Computed values

Q: What does r2SCAN+rVV10 give for WO2 (R3m) (temperature: 300)?
A: The lattice thermal conductivity κ_L in the c direction at 300 K from the phonon BTE with the r2SCAN functional is 4.27 W/mK.